Simulation summary

formula & space group & system & functional & result \\
\hline
tetragonal Pb₂LaNbO₆ & I4/m, #87 & - & HSE & computed VBM–CBM gap 2.59 eV \\
Sr2TiGeO6 & P4/mmm & (210) surface & r²SCAN & surface energy per unit area 1.27 J/m^2 \\